## Mg3(BO3)2 in Pnnm, electrons
HSE06 + SOC results
Seebeck coefficient at 600 K (doping 1e+18 per cm³): -482 μV/K
Seebeck coefficient at 600 K (doping 1e+19 per cm³): -287 μV/K
Seebeck coefficient at 600 K (doping 1e+20 per cm³): -115 μV/K

## monoclinic NbSeCl3 in P2/c, #13, p-type conduction
HSE06 + SOC results
Seebeck coefficient at 600 K (doping 1e+18 per cm³): 668 μV/K
Seebeck coefficient at 600 K (doping 1e+19 per cm³): 470 μV/K
Seebeck coefficient at 600 K (doping 1e+20 per cm³): 275 μV/K
Seebeck coefficient at 600 K (doping 1e+21 per cm³): 99 μV/K

## rhombohedral SbSiSe3 in R-3, #148, p-type conduction
r²SCAN + SOC results
remark: The undoped crystal's own electrons and holes change the coefficient by 10 μV/K or more up to 10¹⁹ per cm³ at 900 K, and the second set's often at heavier doping and lower temperature too. Those values hang on the gap, and on giving electrons and holes the same relaxation time. r2SCAN usually makes a gap too narrow. HSE06 gives these bands a gap of 0.89 eV
Seebeck coefficient at 600 K (doping 1e+18 per cm³): 560 μV/K
Seebeck coefficient at 600 K (doping 1e+19 per cm³): 368 μV/K
Seebeck coefficient at 600 K (doping 1e+20 per cm³): 183 μV/K
Seebeck coefficient at 600 K (doping 1e+21 per cm³): 65 μV/K

## monoclinic strontium gallium oxide (SrGa2O4) in P21/c, #14, p-type conduction
r²SCAN + SOC results
remark: The holes are so heavy that they may hop rather than move in bands, which the calculation assumes
Seebeck coefficient at 600 K (doping 1e+18 per cm³): 833 μV/K
Seebeck coefficient at 600 K (doping 1e+19 per cm³): 635 μV/K
Seebeck coefficient at 600 K (doping 1e+20 per cm³): 437 μV/K
Seebeck coefficient at 600 K (doping 1e+21 per cm³): 242 μV/K

## monoclinic Sb2S3 in P21/m, #11, n-type conduction
r²SCAN + SOC results
remark: The undoped crystal's own electrons and holes change the coefficient by 10 μV/K or more up to 10¹⁸ per cm³ at 900 K, and the second set's often at heavier doping and lower temperature too. Those values hang on the gap, and on giving electrons and holes the same relaxation time. r2SCAN usually makes a gap too narrow
Seebeck coefficient at 600 K (doping 1e+18 per cm³): -600 μV/K
Seebeck coefficient at 600 K (doping 1e+19 per cm³): -403 μV/K
Seebeck coefficient at 600 K (doping 1e+20 per cm³): -216 μV/K
Seebeck coefficient at 600 K (doping 1e+21 per cm³): -77 μV/K

## orthorhombic rhenium phosphide (ReP3) in Pnma, #62, p-type conduction
r²SCAN + SOC results
remark: The undoped crystal's own electrons and holes change the coefficient by 10 μV/K or more up to 10¹⁸ per cm³ at 300 K, up to 10²⁰ at 600 K and up to 10²⁰ at 900 K, and the second set's often at heavier doping and lower temperature too. Those values, of which some even have their sign reversed, hang on the gap, and on giving electrons and holes the same relaxation time. r2SCAN usually makes a gap too narrow
Seebeck coefficient at 600 K (doping 1e+18 per cm³): -30 μV/K
Seebeck coefficient at 600 K (doping 1e+19 per cm³): 26 μV/K
Seebeck coefficient at 600 K (doping 1e+20 per cm³): 150 μV/K
Seebeck coefficient at 600 K (doping 1e+21 per cm³): 77 μV/K

## davanite (K2TiSi6O15), n-type conduction
HSE06 + SOC results
remark: The electrons are so heavy that they may hop rather than move in bands, which the calculation assumes
Seebeck coefficient at 600 K (doping 1e+18 per cm³): -798 μV/K
Seebeck coefficient at 600 K (doping 1e+19 per cm³): -600 μV/K
Seebeck coefficient at 600 K (doping 1e+20 per cm³): -401 μV/K
Seebeck coefficient at 600 K (doping 1e+21 per cm³): -201 μV/K

## orthorhombic BaYCuTeSe2 in Cmcm, #63, n-type conduction
HSE06 + SOC results
Seebeck coefficient at 600 K (doping 1e+18 per cm³): -522 μV/K
Seebeck coefficient at 600 K (doping 1e+19 per cm³): -326 μV/K
Seebeck coefficient at 600 K (doping 1e+20 per cm³): -145 μV/K